Calculated properties

* tetragonal scandium niobium germanide (ScNbGe) (I4/mmm, #139): r2SCAN orbital-resolved DOS at E<sub>F</sub> for Sc 3d (eV⁻¹ per Sc atom) 0.84, orbital-resolved DOS at E<sub>F</sub> for Nb 4d (eV⁻¹ per Nb atom) 0.88, orbital-resolved DOS at E<sub>F</sub> for Ge 4s (eV⁻¹ per Ge atom) 0.010, orbital-resolved DOS at E<sub>F</sub> for Ge 4p (eV⁻¹ per Ge atom) 0.27
* tetragonal Al3 Cu3 Se8 Si1 (P-4, #81): PBEsol bulk modulus K 59 GPa
* monoclinic Mn1 Na2 S1 Se2 (C2/m, #12): r2SCAN principal EFG component V<sub>zz</sub> at the S site -8.35 ×10²¹ V/m², asymmetry parameter of the electric field gradient at S 0.29, unsigned quadrupole coupling constant (QCC) of S 14.0 MHz, maximum sulfur nuclear quadrupole resonance (NQR) frequency 7.10 MHz
* monoclinic Hf4 P1 Se5 (C2/m, #12): r2SCAN resistivity–mean free path product along the worst axis 110 ×10⁻¹⁶ Ω m²
* monoclinic Al4 Ge4 K1 Na3 O16 (P2<sub>1</sub>, #4): r2SCAN n(Ge 4p) per atom summed over filled states 1.0, centre of gravity of the occupied Ge 4p states with respect to the top of the valence band -3.62 eV, n(O 2p) per atom summed over filled states 5.2, centre of gravity of the occupied O 2p states with respect to the top of the valence band -1.80 eV
* orthorhombic strontium palladium oxide (SrPdO<sub>2</sub>) (Cmcm, #63): r²SCAN + SOC valence-band spin-splitting energy 0.00 meV, linear-in-k valence-band spin-splitting parameter 0.00 eV Å, conduction-electron spin splitting 0.00 meV, conduction-band spin-splitting coefficient α 0.00 eV Å
* tetragonal Fe<sub>2</sub>Rh<sub>9</sub>Pd intermetallic (P4/mmm, #123): r2SCAN volume per atom 13.7 Å^3/atom
* trigonal thallium plutonium iodide (TlPu<sub>2</sub>I<sub>6</sub>) (P-31m, #162): r²SCAN+rVV10 nearest-neighbour Pu–I distance 3.15 angstrom, nearest-neighbour Tl–I distance 3.44 angstrom
* Cs3MnF7 (P4/mbm), (110) surface, ending in half a plane of Cs2F2 over Cs: r²SCAN+U energy of filled surface states above the top of the valence band 0.13 eV, half the trace of the surface stress tensor (tensile positive) 0.1 N/m
* cubic barium scandium iron oxide (Ba<sub>2</sub>ScFeO<sub>6</sub>) (Fm-3m, #225): N12 (remark: not the ground state) highest spin magnetic moment among all atomic sites 2.083 Bohr magnetons
* tetragonal Sc<sub>5</sub>PdGa<sub>4</sub> intermetallic (P4/mmm, #123), (110) surface plane, 7.0 Å film: r2SCAN near-Fermi-level density of states (DOS, window half-width ≈ 0.2 eV) 1.057 states/eV per atom
* monoclinic ZrO<sub>2</sub> (P2<sub>1</sub>/c, #14), substitutional Ba on the Zr site: PBE0 metastable E(-1/-2) - E<sub>VBM</sub> 1.83 eV
* trigonal Be3 Se5 Te1 Zn3 (P3m1, #156): TASK harmonic average of the effective mass of holes over crystal directions 0.393 m0
* orthorhombic Fe<sub>5</sub>Pt<sub>6</sub>Ga intermetallic (Immm, #71): r2SCAN highest magnetic moment on any atom 3.35 Bohr magnetons, magnetisation μ<sub>0M</sub> 1.26 T, absolute spin polarisation at the Fermi level 52 %, energy of the lowest non-ferromagnetic order relative to the ferromagnetic state 37 meV per magnetic atom
* tetragonal ordered ScSe<sub>0.8</sub>S<sub>0.2</sub>(100) slab (I4/m, #87), 8.5 Å film: HISS+SOC (remark: doubtful: it includes the strain energy of another functional's geometry) E<sub>surf</sub> 0.81 J/m^2
* orthorhombic Pt<sub>3</sub>Ni intermetallic (Pmmm, #47), (110) surface plane, 4.4 Å film: PBEsol+DMFT largest local d moment surviving at long times in the paramagnet 0.642 Bohr magnetons, largest instantaneous d-shell magnetic moment 1.069 Bohr magnetons
* hexagonal zirconium cobalt silicide (Zr<sub>2</sub>Co<sub>12</sub>Si<sub>7</sub>) (P-6, #174): r2SCAN modulus of rigidity (G) 98.0 GPa, modulus of elasticity 254 GPa, lateral contraction ratio ν 0.29, volumetric mass density 7.20 g/cm³, bulk modulus under hydrostatic loading 206 GPa, universal anisotropy factor A<sub>U</sub> 0.27
* Hf<sub>12.5</sub>Al<sub>25</sub>O<sub>62.5</sub> glass, substitutional B on the Al site: HSE06 (remark: this method missed its lab check; a learned potential made the glass; only 2 of 6 sites gave a value) standard deviation of the site distribution of vertical levels for the +1 to 0 transition, referenced to the valence band top 0.32 eV
* orthorhombic ScZr<sub>2</sub> intermetallic (Cmcm, #63): r2SCAN T<sub>c</sub> (μ* = 0.10) 1.0 K, T<sub>c</sub> (μ* = 0.16) 0.18 K
* TbRhSb (Pnma): r2SCAN mean Bader basin volume V<sub>Bader</sub> of Tb 17.2 Å3, mean Bader basin volume V<sub>Bader</sub> of Rh 22.3 Å3, mean Bader basin volume V<sub>Bader</sub> of Sb 24.3 Å3
* monoclinic strontium scandium phosphide (Sr<sub>3</sub>ScP<sub>3</sub>) (P2<sub>1</sub>/c, #14), substitutional S on the P site, site 4e at 0.38 0.08 0.66, in the growth that favours it most: r²SCAN+rVV10 with HSE06 band edges (remark: further charges may be stable) defect formation energy at the valence band maximum (q = +1) -0.85 eV, defect formation energy at the valence band maximum (q = 0) 1.13 eV, defect formation energy at the valence band maximum (q = -1) 3.91 eV
* K5RhO4F2 (Amm2): r2SCAN energy separation between the two highest valence bands 0.01 eV
* Bi on SiGe(001): r²SCAN with HSE06 band edges n-SBH 0.571 eV, p-SBH 0.463 eV
* triclinic C<sub>24</sub>H<sub>12</sub>Br<sub>2</sub>F<sub>8</sub>N<sub>6</sub>O<sub>2</sub> (P-1, #2): r²SCAN+rVV10 electron mass 18° off the ab-plane normal 15 m0
* RbTlIrCl6 (P312): HSE06 maximum absolute site-projected moment within Tl spheres 0.21 Bohr magnetons, maximum absolute site-projected moment within Ir spheres 0.19 Bohr magnetons
* monoclinic Zr<sub>4</sub>PtAu<sub>3</sub> intermetallic (Cm, #8): r2SCAN ħω_p 2.43 eV, square root of the mean-square Fermi velocity 2.43 ×10⁵ m/s, ρ<sub>0λ</sub> product 22.3 ×10⁻¹⁶ Ω m², minimum plasma energy ħω_p 2.16 eV, maximum Drude plasma frequency 2.66 eV, product of resistivity and electron mean free path along the most favourable axis 20.6 ×10⁻¹⁶ Ω m²
* tetragonal sodium osmium fluoride (NaOs<sub>2</sub>F<sub>11</sub>) (I4/mcm, #140): r2SCAN principal EFG component V<sub>zz</sub> at the Na site 0.33 ×10²¹ V/m², asymmetry parameter of the electric field gradient at Na 0.01, unsigned quadrupole coupling constant (QCC) of Na 0.826 MHz, maximum sodium nuclear quadrupole resonance (NQR) frequency 0.413 MHz
* Hf2FePtBi2 (I-42d): r2SCAN dE_g/dP 55.4 meV/GPa, computed band-gap deformation potential dE_g/d ln V -7.49 eV, computed dE_g^dir/d ln V -7.99 eV, bulk modulus under hydrostatic loading 135 GPa
* Bi3O4Cl (P4/mmm), on the lattice of Bi3O4Br: PBEsol arithmetic mean of the Voigt and Reuss shear moduli 24.46 GPa, Hill-averaged Young's modulus 64.24 GPa, elastic tensor component C<sub>11</sub> 138.2 GPa, elastic tensor component C<sub>12</sub> 73.38 GPa, elastic tensor component C<sub>13</sub> 21.22 GPa
* monoclinic Sc<sub>5</sub>Ru<sub>2</sub> intermetallic (C2/c, #15): r2SCAN resistivity–mean free path product along the worst axis 40.5 ×10⁻¹⁶ Ω m²
* Mn2Hf3S8 (C2/m): PBEsol highest spin magnetic moment among all atomic sites 3.990 Bohr magnetons
* triclinic C<sub>17</sub>H<sub>11</sub>N<sub>3</sub> (P-1, #2): r²SCAN+rVV10 formation energy 0.07 eV per atom